First-principles data

DFT (r2SCAN) gives C3Ca2Ru2 (P21/c) a free-carrier plasma energy without interband screening of 2.82 eV, a minimum unscreened plasma energy over polarizations of 2.13 eV, a lowest plasmon energy of 12.07 eV, a solar absorptivity of the opaque material of 53 %, a T_lum (film thickness 10 nm) of 29 % and a bandwidth of hyperbolic dispersion of 0.00 eV.

r²SCAN with HSE06 band edges predicts that Ta on Y's site in Y3TaO7 (C2221) (site 8c at 0.23 0.27 0.26, in the growth that favours it most) (remark: further charges may be stable) has a defect formation energy at the valence band maximum (q = -4) of 18.84 eV.

r²SCAN + spin-orbit coupling gives AgCu2TaS4 (P-42m) a thermoelectric power of the undoped crystal at 900 K of 235 uV/K.

DFT (r2SCAN) predicts that Ta7Pt (I4/mmm) (-1.5% uniaxial strain along [100]) (remark: without LO-TO splitting) has a highest phonon wavenumber at q = 0 (without LO–TO splitting) of 193 cm-1.

HSE06 + spin-orbit coupling gives holes in GeMg2O4 (Fd-3m) a largest ratio of power factor to scattering time at 300 K of 30 ×10¹⁰ W/(m K² s), a largest ratio of power factor to scattering time at 600 K of 58 ×10¹⁰ W/(m K² s) and a largest ratio of power factor to scattering time at 900 K of 72 ×10¹⁰ W/(m K² s).

r²SCAN+D3(BJ) gives As2BaNa2Sr (P-4m2) a static dielectric constant κ of 10.

hybrid DFT (HSE06) predicts that As2MnNaO7 (C2) has a calculated lowest direct bandgap of 2.93 eV.

DFT (r2SCAN) gives Ga12Hf (Im-3) a free-carrier plasma energy without interband screening of 5.69 eV, a lowest plasmon energy of 14.13 eV, a plasmonic quality factor −ε1/ε2 at 633 nm of 0.97, a solar absorptivity of the opaque material of 19 %, a T_lum (film thickness 10 nm) of 8 % and an average interband ε₂ between 800 and 2500 nm of 107.

HSE06 + spin-orbit coupling predicts that Ca3H2Sn (Cmcm) has a thermoelectric power of the undoped crystal at 300 K of -231 uV/K, a thermoelectric power of the undoped crystal at 600 K of -206 uV/K and a thermoelectric power of the undoped crystal at 900 K of -199 uV/K.

DFT (r2SCAN) gives Ca3Ge5 (P-62m) an E_form of -0.6 eV atom⁻¹.

DFT (r2SCAN) gives BaCu2O5Y (P4/mmm) a bulk modulus B of 147 GPa.

DFT (r2SCAN) gives Pt2Sn3 (P63/mmc) an avg. Bader vol. (Pt) of 23.7 Å3 and an avg. Bader vol. (Sn) of 20.2 Å3.